We ran DFT-LDA on Sr2ZnSb2 (Cmc21) and found that its calculated smallest direct gap is 0.383 eV.

When ordered Cd0.5Zn0.5O (P3m1) is calculated with r²SCAN, the field gradient Vzz (Cd) is 7.24 ×10²¹ V/m², the field gradient's asymmetry (Cd) is 0.00, the field gradient Vzz (Zn) is -5.58 ×10²¹ V/m², the field gradient's asymmetry (Zn) is 0.00, the quadrupole coupling size (Zn) is 16.5 MHz and the highest NQR line (Zn) is 4.94 MHz.

When Pd5SnSe2 (I4/mmm) (-1.5% biaxial strain in the (001) plane) is calculated with rev-vdW-DF2, the calculated band gap is 0.00 eV.

When chalcopyrite ZnSnN2 (I-42d) is calculated with r²SCAN+rVV10, the Debye mean of the sound speeds is 3.53 km/s, the highest sound speed in any direction is 6.65 km/s, the lowest sound speed in any direction is 2.25 km/s, the acoustic impedance of a polycrystal is 40.0 MRayl and the least lattice thermal conductivity at 300 K by Cahill's model is 1.06 W/(m K).

We ran r²SCAN+rVV10 on the cubic Mg3NF3 (100)/cubic HfPdSn (100) interface and found that its work of separation is 1.04 J/m², its shortest distance across is 2.07 Å and its interface dipole is -1.39 eV.

We ran r²SCAN with HSE06 band edges on Sb on Ge's site in CaGeO3 (P-1) (site 2i at 0.15 0.91 0.22) (remark: further charges may be stable) and found that its zero phonon line (hole capture at charge -1) is 3.57 eV, its relaxation energy (hole capture at charge -1) is 1.24 eV, its mean phonon energy (hole capture at charge -1) is 58 meV, its lower bound on the Huang Rhys factor (hole capture at charge -1) is 21.5 and its emission peak if radiative (hole capture at charge -1) is 2.33 eV.

When the 2D heterostructure cadmium bromide/tungsten diselenide is calculated with r²SCAN+rVV10 with HSE06 band edges (remark: this method failed a lab check: barrier for holes), the hole barrier from the lower sheet into the upper is 2.67 eV.

When NaTlS2 (R3m) is calculated with PET-MAD-S 1.6 (machine-learned potential), the volume is 22.6 Å³/atom.

When RbSb3Se5 (Pnma) is calculated with HSE, the calculated band gap is 1.18 eV.

We ran r²SCAN on K2MgSb (P4/nmm) (remark: the magnetic order is undecided) and found that its magnetic moment is 0.06 μB/atom.

We ran r²SCAN+rVV10 on ordered Mg0.5Cd0.5Se (R3m) and found that its mean phonon frequency (Mg) is 246 cm-1, its mean phonon frequency (Cd) is 101 cm-1 and its mean phonon frequency (Se) is 142 cm-1.

We ran r²SCAN on Co2VSi3 (R3m) (uniaxial strain ∥ [0001]: +1.5%, transverse dimensions constant) and found that its density of states within about 0.2 eV of the Fermi level is 0.379 states/eV per atom.

When MgIn2B2O6 (P-1) (T = 300 K) is calculated with r²SCAN, the lattice thermal conductivity (a) is 6.0 W/(m K), the lattice thermal conductivity (b) is 3.8 W/(m K) and the lattice thermal conductivity (c) is 2.8 W/(m K).

When Ba2ZnAs2 (Cmc21) is calculated with r²SCAN+rVV10, the electrons per atom (filled shells, Ba 5p) is 6.0, the band centre from the valence band top (filled shells, Ba 5p) is -13.44 eV, the electrons per atom (filled shells, Zn 3d) is 10, the band centre from the valence band top (filled shells, Zn 3d) is -7.31 eV, the electrons per atom (filled shells, As 4s) is 1.8 and the band centre from the valence band top (filled shells, As 4s) is -10.00 eV.

When PdTl2I2Cl2 (Pmm2) is calculated with r²SCAN+rVV10 shifted to the HSE06 gap, the calculated onset above band gap is 0.82 eV, the onset of direct absorption at 10 per μm is 2.95 eV, the direct absorption at 589 nm is 0.42 per μm and the efficiency of an ideal solar cell 0.5 μm thick by direct absorption is 11.6 %.

When TiIn2NaI6 (P1) is calculated with HSE, the sizes of the largest moments within atomic spheres (Ti) is 0.93 μB.